Simulation summary

Q: What does HSE06 give for CrTiF6 (space group P-1)?
A: The computed smallest direct gap is 2.74 eV.

Task: estimate the r²SCAN+rVV10 result for Mg₃In₂F₈ (space group C2/m, no. 12).
Answer: computed smallest direct gap 3.52 eV